DFT results

| compound | symmetry | method | result |
|---|---|---|---|
| bertrandite (Be$_{4}$Si$_{2}$O$_{9}$H$_{2}$) | - | DFT-r2SCAN | rms displacement along one axis at 0 K (Be) 0.058 Å; rms displacement along one axis at 0 K (H) 0.139 Å; rms displacement along one axis at 0 K (Si) 0.039 Å; rms displacement along one axis at 0 K (O) 0.054 Å |
| SnTiCl$_{6}$ | #12 | DFT-r2SCAN | r2SCAN gap without the coupling 1.05 eV |